Calculated properties

[DFT (r2SCAN)] Sr8PdPtAu2 in P2/m: 4d-projected local density of states at the Fermi level per eV per strontium atom = 0.43, 4d-projected local density of states at the Fermi level per eV per palladium atom = 0.037, 5d-projected local density of states at the Fermi level per eV per platinum atom = 0.045, 5d-projected local density of states at the Fermi level per eV per gold atom = 0.017
[DFT (r2SCAN)] Y3Cu4Zn2 in Amm2: yttrium 4d occupation number per atom = 2.4, occupied Y 4d band centre relative to EF = -2.07 eV, copper 3d occupation number per atom = 9.7, occupied Cu 3d band centre relative to EF = -3.27 eV, zinc 3d occupation number per atom = 10, occupied Zn 3d band centre relative to EF = -7.22 eV
[HSEsol] KRuPb2O6 in P21/c, (010) surface, 6.3 Å film (remark: doubtful: it includes the strain energy of another functional's geometry): surface energy γ = 0.35 J/m²
[MACE-MPA-0 (machine-learned potential)] CaInO2Br in C2/m: lowest optical-branch frequency at the BZ center (negative for an imaginary mode) = 52.66 cm⁻¹
[PET-OMAD-S (machine-learned potential)] CSi7 in Pmm2: bulk elastic modulus = 104 GPa
[DFT (r2SCAN)] CaLa2TiO6 in P2_1/c, at 300 K: a-axis κph within one 100 nm crystallite = 2.2 W m⁻¹ K⁻¹, lattice thermal conductivity along the b axis within a single 100 nm grain = 1.9 W m⁻¹ K⁻¹, c-axis lattice thermal conductivity of a single 100 nm grain = 2.2 W m⁻¹ K⁻¹
[r2SCAN+rVV10] Sn(SCN)F in Pnma: convex hull distance ΔE_hull = 247 meV/atom, E_coh = 4.64 eV atom⁻¹, crystal density = 3.35 g/cm³, spin-orbit-corrected formation energy per atom = -0.646 eV atom⁻¹
[DFT (r2SCAN)] Sr3Zn4Ga4 in Immm: ⟨q_Bader⟩(Sr) = 1.36 e, ⟨q_Bader⟩(Zn) = -0.34 e, ⟨q_Bader⟩(Ga) = -0.68 e
[DFT (r2SCAN)] Mn2NiGe in F-43m: dNN(Mn–Ge) = 2.56 Å, distance between nearest manganese atoms = 2.56 Å, dNN(Mn–Ni) = 2.56 Å
[r2SCAN+rVV10 with HSE06 band edges] cubic LaMg2(111)/rhombohedral MoS2(0001) Schottky contact (remark: this method failed a lab check: a barrier's change between two metals on one substrate): n-type barrier height = 0.46 eV, p-type barrier height = 0.95 eV
[r2SCAN+rVV10 with HSE06 band edges] interface between Ca(111) and Sc2O3(110): n-type barrier height = 1.06 eV
[DFT (r2SCAN)] La2MgAg4Zn3 in P-4m2: 5d-projected local density of states at the Fermi level per eV per lanthanum atom = 1.49, 4f-projected local density of states at the Fermi level per eV per lanthanum atom = 0.15, 4d-projected local density of states at the Fermi level per eV per silver atom = 0.049, 3d-projected local density of states at the Fermi level per eV per zinc atom = 0.009
[r2SCAN+U] Mn3TeO8 in Cmc2_1: E_form = -1.64 eV atom⁻¹
[r2SCAN with HSE06 band edges] CuInSeS in Cc, Se on S's site, in the growth that favours it most: formation energy at the VBM for charge state 0 = 0.01 eV
[DFT (r2SCAN)] Sr2Rh2Zn3 in C2/m: C11 = 95.4 GPa, C12 = 34.4 GPa, C13 = 35.4 GPa, C22 = 123 GPa, C23 = 66.2 GPa, C33 = 104 GPa
[DFT (PBEsol)] HfSi5N8 in I-4 (remark: doubtful): mh* (harmonic average over directions) = 2.041 m0